Within PBEsol, quasi-harmonic to first order, at constant pressure, with the electrons' part, if any, the scandium silicide Sc2Si (Pnma, No. 62) (remark: relaxed again to an a axis 16% shorter than its try's) is found to have a heat capacity at constant pressure at 300 K by PBEsol of 70.5 J/(mol K). Sr8Pd intermetallic (Fm-3m, No. 225) was studied in PBEsol, quasi-harmonic to first order, at constant pressure, with the electrons' part, if any, where its heat capacity at constant pressure at 300 K by PBEsol equals 231.3 J/(mol K).